Computed values

Compound	Space group	System	Theory	Calculated combined extension of occupied and unoccupied surface states into the gap [eV]	Calculated extension of filled surface states into the gap from the valence band edge [eV]	Calculated extent of unoccupied surface states into the band gap [eV]
wurtzite BP	No. 186	face: (1 1 0)	a search for surface states (r²SCAN)	0.57	0.00	0.57